First-principles data

| Compound | Space group | Theory | N(EF) [per eV per atom] |
|---|---|---|---|
| Sn3IrS8 | C2/m | r²SCAN+rVV10 | 0.40 |
| orthorhombic AgGdTe3Tl | Cmcm, #63 | r²SCAN+rVV10 | 0.51 |
| hexagonal Cd2Pr | P6/mmm, #191 | r2SCAN | 0.79 |
| monoclinic MnPd2Te6 | C2/m, #12 | r²SCAN+rVV10 | 0.40 |
| hexagonal Al5Ba5Bi | P-6m2, #187 | r2SCAN | 0.20 |
| V5Ru2Rh | I4/mmm | r2SCAN | 0.97 |
| orthorhombic AsNNi2Y | Cmcm, #63 | r2SCAN | 0.59 |
| orthorhombic GaMn2Se8V2 | Imm2, #44 | r2SCAN | 0.24 |
| tetragonal InPd2Ta | P4/mmm, #123 | r2SCAN | 0.63 |
| SnGeP2 | Ima2 | r2SCAN | 0.24 |
| BaSrCu10 | Pmmm | r2SCAN | 0.45 |
| D022 niobium trialuminide | - | r2SCAN | 0.13 |
| orthorhombic MgPtSi | Pnma, #62 | r2SCAN | 0.27 |
| tetragonal As2ScZr | P4/mmm, #123 | r2SCAN | 0.36 |
| hexagonal Hg3Th | P63/mmc, #194 | r2SCAN | 0.52 |
| rhombohedral RhV3Zr2 | R-3m, #166 | r2SCAN | 0.48 |
| hexagonal AuNdSn | P63mc, #186 | r2SCAN | 0.14 |
| Zr3Cu4Zn2 | P-3m1 | r2SCAN | 0.44 |
| Cr2Ni9Rh | P4/mmm | r2SCAN | 1.08 |
| TaNbVW | F-43m | r2SCAN | 0.84 |
| monoclinic Ag3GaLa6 | P21/m, #11 | r2SCAN | 0.83 |
| monoclinic Ba2Sb4Sn2Sr | C2/m, #12 | r²SCAN+rVV10 | 0.30 |
| monoclinic CMnMoSi2Y2 | Cm, #8 | r2SCAN | 0.43 |
| MnSn2TeO8 | Cmmm | r²SCAN+U | 0.098 |